{"formula": "PtTe2/HfSSe heterobilayer", "xc": "r2SCAN+rVV10", "remark": "unreliable, as it has next to no gap", "binding energy [meV/Å²]": 14.4, "spacing [Å]": 3.58, "interface dipole [eV]": -0.263}